Simulation summary

| formula | space group | method | refractive index at 589 nm (E ⊥ c) | refractive index n in the crystallographic c direction at λ = 589 nm |
|---|---|---|---|---|
| trigonal AcO6ScW | P-31c | r2SCAN shifted to the HSE06 gap | 2.11 | 2.07 |